First-principles data

Q: What does mBEEF give for Mo3 Ti1 (Immm, No. 71)?
A: The conventional cell volume (Z = 2) is 123.1 Å³ and the volume per atom is 15.39 Å³.

Task: estimate the r²SCAN result for La12Ni6Ga (Im-3).
Answer: conventional cell volume (Z = 2) 1048 Å³

Task: estimate the r²SCAN result for As1 Li1 Mg4 Sb2 (R-3m, No. 166).
Answer: conventional cell volume (hexagonal axes) 1144 Å³, number of atoms in the cell 48 and volume per atom 23.83 Å³

Q: What does MACE-MPA-0 (machine-learned potential) give for Mg1 O3 Zr1 (R-3c, No. 167)?
A: The conventional cell volume (hexagonal axes, Z = 6) is 373.9 Å³.

Q: What does r²SCAN give for Ag4 Pt7 (C2/m, No. 12)?
A: The conventional cell volume (22 atoms) is 348.9 Å³.

Q: What does MACE-MPA-0 (machine-learned potential) give for ordered Hf0.25Zr0.25Ti0.5O2 (C222, No. 21)?
A: The conventional cell volume (24 atoms) is 317.1 Å³ and the volume per atom is 13.21 Å³.

Q: What does r²SCAN give for Be1 Hg1 S2 (I-42d, No. 122)?
A: The conventional cell volume is 307.4 Å³ and the number of atoms in the cell is 16.

Q: What does vdW-DF-cx give for Ru5Au (P4/mmm)?
A: The conventional cell volume (Z = 1) is 85.11 Å³.

Task: estimate the r²SCAN result for TaNb2Ge2 (P4/mbm).
Answer: conventional cell volume (10 atoms) 166.1 Å³

Q: What does r²SCAN give for O6 Pb1 Ta2 (Pnma, No. 62)?
A: The conventional cell volume is 483.1 Å³ and the number of atoms in the cell is 36.

Task: estimate the PBEsol result for Cs2K2ZnBi2 (R-3m).
Answer: conventional cell volume (hexagonal axes) 1003 Å³ and number of atoms in the cell 21

Q: What does r²SCAN give for TlIn2F4 (P1)?
A: The conventional cell volume (14 atoms) is 264.7 Å³.

Task: estimate the SG4 result for ordered GaAs0.75Sb0.25 (P3m1, No. 156).
Answer: conventional cell volume (8 atoms) 191.9 Å³

Q: What does LDA give for scheelite-type BaMoO4?
A: The conventional cell volume (Z = 4) is 376.7 Å³ and the volume per atom is 15.70 Å³.

Task: estimate the r²SCAN result for Ir1 Pt1 Si2 (Pmc21, No. 26).
Answer: conventional cell volume (Z = 2) 117.0 Å³ and volume per atom 14.63 Å³

Q: What does r2SCAN+rVV10 give for Na2HgSe2 (Ibam)?
A: The conventional cell volume (20 atoms) is 514.2 Å³.

Task: estimate the PBEsol result for RbGaGe (P63/mmc).
Answer: conventional cell volume (Z = 2) 176.1 Å³

Task: estimate the r²SCAN result for B8 Cd1 Hg1 Nb1 Tl1 Zr4 (P3m1, No. 156).
Answer: conventional cell volume (16 atoms) 212.5 Å³

Q: What does r²SCAN give for In5 Ni1 Sr1 (P4/mmm, No. 123)?
A: The conventional cell volume (7 atoms) is 167.6 Å³.

Task: estimate the HSE06 result for ordered SnS0.2Se0.6Te0.2 (R3m, No. 160).
Answer: conventional cell volume (hexagonal axes) 842.8 Å³, number of atoms in the cell 30 and volume per atom 28.09 Å³

Q: What does r2SCAN+D3(BJ) give for C14N2H6SeO (P1, No. 1)?
A: The conventional cell volume (Z = 1) is 248.9 Å³.

Task: estimate the HSEsol result for InGaSnCl6 (Pna21).
Answer: conventional cell volume 1234 Å³ and number of formula units Z 4

Task: estimate the PBEsol result for AuGaS2 (R-3m).
Answer: conventional cell volume (hexagonal axes, 12 atoms) 237.7 Å³ and volume per atom 19.81 Å³

Q: What does r²SCAN give for Pr1 S3 Yb1 (Cmcm, No. 63)?
A: The conventional cell volume (Z = 4) is 471.8 Å³.